{"compound": "Al16Ir7Sc6 (110)", "space_group": "Fm-3m, #225", "system": "Sc2Ir3Al8-terminated, with 2 Al beneath and, on the other side, terminated by 2 Al, with 2 Sc beneath", "method": "r2SCAN", "surface energy averaged over both terminations [J/m²]": 1.75, "tensile surface stress averaged over both faces and all in-plane directions [N/m]": 2.2}
{"compound": "YLaSr2Se4", "space_group": "P2/m, #10", "method": "r2SCAN+rVV10", "average Bader volume of Sr [Å^3]": 19.2, "average Bader volume of La [Å^3]": 23.2, "average Bader volume of Y [Å^3]": 16.8, "average Bader volume of Se [Å^3]": 35.9}